{"compound": "monoclinic HfO2", "space_group": "P21/c", "system": "Ba on Hf's site next to F on O's site", "method": "HSE06", "remark": "shallow levels aren't counted", "lowest stable charge state [e]": -3}